First-principles data

TaC(100) [Fm3̄m]/Zr₃GeO₈(001) [I4̄2m] junction
functional: r2SCAN+rVV10
closest atomic contact across the interface: 2.10 angstrom
interfacial dipole: -0.78 eV

Mg₃Sb₂(0001) [P3̄m1]/C(111) [Fd3̄m] junction
functional: r2SCAN+rVV10
closest atomic contact across the interface: 2.15 angstrom

LiTl(111) [Pm3̄m]/Pb₂ZrTiO₆(110) [I4mm] [perovskite (100)] junction
functional: r2SCAN+rVV10
closest atomic contact across the interface: 1.97 angstrom

HfB₁₂(110) [Fm3̄m]/CdSe(110) [F4̄3m] junction
functional: r2SCAN+rVV10
closest atomic contact across the interface: 2.06 angstrom
interfacial dipole: 0.28 eV

TiAl(001) [P4/mmm]/ThS₂(100) [Pnma] junction
functional: r2SCAN+rVV10
closest atomic contact across the interface: 2.39 angstrom
interfacial dipole: -0.553 eV

NbP(001) [I4₁md]/LiO(101̄2) [P6₃/mmc] junction
functional: r2SCAN+rVV10
closest atomic contact across the interface: 1.86 angstrom

CuS₂(100) [Pa3̄]/Ag₂O₃(010) [Fdd2] junction
functional: r2SCAN+rVV10
closest atomic contact across the interface: 1.48 angstrom
interfacial dipole: -1.04 eV

P-62m TaN(11-20) on P4/nmm SrHBr(001)
functional: r2SCAN+rVV10
closest atomic contact across the interface: 3.35 angstrom